First-principles data

| compound | symmetry | case | functional | result |
|---|---|---|---|---|
| MnRhGa2 | P4/mmm | - | r2SCAN meta-GGA | formation energy -0.4 eV/atom |
| wurtzstannite Cu2HgGeS4 | - | substitutional F on the S site, Wyckoff site 4b, x = 0.23, y = 0.84, z = 0.14 | HSE06 hybrid DFT | transition level above valence band (+1/0) 1.18 eV; transition level below conduction band (+1/0) 0.01 eV |
| h-BN | P63/mmc | -2.4% biaxial strain in the (0001) plane | rev-vdW-DF2 | lowest optical phonon at the zone centre (negative if imaginary) 46.01 cm⁻¹ |
| Ca2Ru3O8 | C2/m, monoclinic | - | GGA-PBEsol | lowest optical phonon at the zone centre (negative if imaginary) 118.7 cm⁻¹ |